Calculated properties

DFT (r2SCAN) gives K<sub>3</sub>ReO<sub>2</sub>(CN)<sub>4</sub> (P-1) a ∂E<sub>g</sub>/∂p of -18.2 meV/GPa, a calculated band gap volume deformation potential of 0.36 eV, a calculated volume deformation potential of the minimum direct band gap of 0.36 eV and a bulk modulus of 19.7 GPa.
r²SCAN+U gives Sr<sub>3</sub>NiGe<sub>2</sub>O<sub>8</sub> (P-3m1) a m<sub>e</sub>* of 5.60 mₑ.
DFT (r2SCAN) gives Ca<sub>2</sub>La<sub>2</sub>MgTi<sub>3</sub>O<sub>12</sub> (P2<sub>1</sub>/c) a conduction-band density-of-states effective mass of 2.3 mₑ, a N<sub>C</sub> (300 K) of 8.9e+19 per cm³, a ΔE to next CB of 0.02 eV, a hole effective mass m<sub>p</sub>* of 2.8 mₑ, a valence-band density-of-states effective mass of 6.5 mₑ and an effective valence band density of states (300 K) of 4.1e+20 per cm³.
DFT (r2SCAN) predicts that MgPd<sub>2</sub>In<sub>2</sub> (P-3m1) has an imaginary part of the interband dielectric function at 3 eV of 13 and an imaginary part of the interband dielectric function at 5 eV of 5.6.
DFT (PBEsol) gives Cs<sub>2</sub>NaFeClF<sub>5</sub> (I4mm) a volume per atom of 18.7 Å³ per atom.
DFT (PBEsol) gives AlSiCN (P3m1) (-3% biaxial strain in the (11-20) plane) a frequency of the lowest Γ-point optical mode (negative values denote imaginary frequencies) of 238.8 cm-1, a mean κ<sub>lat</sub> (T = 300 K) of 342.3 W m-1 K-1, a lattice thermal conductivity perpendicular to the c axis at 300 K of 384.5 W m-1 K-1, a lattice thermal conductivity κ<sub>L</sub> along c at 300 K of 257.8 W m-1 K-1 and an average κ<sub>L</sub> at 300 K (isotopically pure) of 355.3 W m-1 K-1.
DFT (r2SCAN) predicts that the vacancy-C pair (Vac<sub>O</sub>–C<sub>O</sub>) in m-ZrO<sub>2</sub> (remark: C_O–v_O(+8) is lower with its parts further apart; the host may rearrange around C_O–v_O(+8); C_O–v_O(+8) may not be converged) has a metastable (8+/7+) thermodynamic transition level above the valence band edge of 2.05 eV.
DFT (r2SCAN) predicts that ZrZn<sub>2</sub> (P6<sub>3</sub>/mmc) has a V<sub>zz</sub> at the Zr nucleus of -11.1 ×10²¹ V/m², a η of the EFG at Zr of 0.00, an absolute value of eQV_zz/h at the zirconium nucleus of 47.4 MHz, a maximum zirconium nuclear quadrupole resonance (NQR) frequency of 14.2 MHz, a V<sub>zz</sub> at the Zn nucleus of 4.01 ×10²¹ V/m² and a η of the EFG at Zn of 0.00.